First-principles data

Calculations on IrMnNiTi (P4_2/mmc) with GGA-PBEsol (remark: doubtful: it relaxed to a cell whose proportions differ from the given one's by over 8%) yield a conventional cell volume (8 atoms) of 101.5 Å³ and a volume per atom of 12.68 Å³. With rev-vdW-DF2, we obtain for CaIrSn (P4/nmm) a cell volume (Z = 2) of 141.0 Å³.